Crystal, Space group, Method, Lowest zone-center optical phonon frequency (negative if imaginary) [cm^-1]
Ti3N, "P6322, hexagonal", DFT-PBEsol, 132.0
Al2TeSe4, "I4/m, tetragonal", PET-OMAD-S (machine-learned potential), 92.28